Computed values

interface of In0.5Al0.5P grown on (001) In0.5Ga0.5P / HSE06 / VBM of In0.5Al0.5P relative to In0.5Ga0.5P -0.23 eV / CBM of In0.5Al0.5P relative to In0.5Ga0.5P 0.28 eV